Simulation summary

At the PET-OMAD-S (machine-learned potential) level, rock-salt CaSe (Fm-3m) shows a mean linear expansion coefficient α at 300 K of 15.11 10⁻⁶/K, a mode-averaged Grüneisen parameter at T = 300 K of 1.402, a Cp at 300 K of 48.54 J/(mol K) and an absolute entropy at 298.15 K of 70.66 J/(mol K). In the lab, it shows a heat capacity of 48.1 J/(mol K) (B1, 298.15 K) and a standard entropy of 69.9 J/(mol K) (B1, 298 K). At the PBEsol+DMFT level, trigonal Hf3 S2 Se6 V1 (P3m1) shows an electronic specific-heat coefficient γ of 62.36 mJ/(mol K²). According to r2SCAN meta-GGA, orthorhombic Ge3 Sr2 Zn5 (Ibam) has an E_hull of 6 meV atom⁻¹, an atomization energy per atom of 2.67 eV atom⁻¹, a total DOS at the Fermi energy of 0.25 per eV per atom, a bare Sommerfeld coefficient of 5.9 mJ/(mol K²) and a density of 6.00 g/cm^3. At the r2SCAN+U, quasi-harmonic to first order, at constant pressure, with the electrons' part, if any level, rhombohedral Cd1 F6 Ni1 (R3̄) shows a heat capacity at constant pressure at 300 K (r2SCAN+U) of 162.4 J/(mol K). At the PBEsol+DMFT level, orthorhombic Ba2 Co1 Fe1 Mn2 P4 (C222) (at 9 GPa) shows an electronic specific-heat coefficient γ of 20.63 mJ/(mol K²). At the PBEsol+DMFT level, cubic perovskite BaRuO3 (Pm-3m) shows an electronic specific-heat coefficient γ of 37.345 mJ/(mol K²). At the r2SCAN, harmonic level, Ruddlesden-Popper SrLa₂Al₂O₇ shows a ratio of upper to lower edge energy of the lowest-energy phonon gap with the r2SCAN meta-GGA (taken as 1 if gapless) of 1.02, a zero-point energy (r2SCAN) of 64.5 meV atom⁻¹ and a DFT (r2SCAN) vibrational entropy at T = 298 K of 235 J/(mol K). According to r2SCAN meta-GGA, Pd4Cu3Al (I4/mmm) has an E_hull of 0.0 meV atom⁻¹, an atomization energy per atom of 4.38 eV atom⁻¹, a total DOS at the Fermi energy of 0.24 per eV per atom, a bare Sommerfeld coefficient of 4.48 mJ/(mol K²) and a density of 10.01 g/cm^3. At the PBEsol+DMFT level, orthorhombic N3 Sr1 Ti2 (Immm) shows an electronic specific-heat coefficient γ of 7.326 mJ/(mol K²). At the r2SCAN meta-GGA level, La3Mg2Al (P-3m1) shows an E_hull of 25 meV atom⁻¹, an atomization energy per atom of 3.35 eV atom⁻¹, a total DOS at the Fermi energy of 0.98 per eV per atom, a bare Sommerfeld coefficient of 13.92 mJ/(mol K²) and a density of 4.55 g/cm^3. According to r2SCAN meta-GGA, Mg₇Zn₃ glass (remark: a learned potential made the glass; some cells are partly ordered) has a vibrational contribution to the entropy at 300 K of 4.16 k_B per atom and a phonon zero-point energy of 30.7 meV atom⁻¹. According to PBEsol+DMFT, orthorhombic Co4 Ga1 V3 (Fmmm) has an electronic specific-heat coefficient γ of 81.84 mJ/(mol K²). At the PBEsol+DMFT level, Sc6RuTe2 (P-62m) shows an electronic specific-heat coefficient γ of 22.005 mJ/(mol K²). At the r2SCAN meta-GGA level, tetragonal F1 Gd4 Na5 O16 Si4 (I4̄) shows an entropy of lattice vibrations at 50 K of 42 J/(mol K), an entropy of lattice vibrations at 100 K of 168 J/(mol K), an entropy of lattice vibrations at 200 K of 420 J/(mol K), an entropy of lattice vibrations at 298 K of 624 J/(mol K), an entropy of lattice vibrations at 600 K of 1062 J/(mol K) and an entropy of lattice vibrations at 1000 K of 1422 J/(mol K). According to r2SCAN meta-GGA, tetragonal Mg2 Sc1 Sn1 (P4/mmm) has an E_hull of 0.0 meV atom⁻¹, an atomization energy per atom of 3.08 eV atom⁻¹, a total DOS at the Fermi energy of 0.35 per eV per atom, a bare Sommerfeld coefficient of 3.28 mJ/(mol K²), a density of 4.07 g/cm^3 and a SOC-corrected formation energy of -0.404 eV atom⁻¹. At the r2SCAN meta-GGA level, rhombohedral F12 Na2 Sc1 Zn3 (R3̄m) shows an E_hull of 62 meV atom⁻¹, an atomization energy per atom of 4.04 eV atom⁻¹, a total DOS at the Fermi energy of 0.18 per eV per atom, a bare Sommerfeld coefficient of 7.4 mJ/(mol K²) and a density of 2.99 g/cm^3.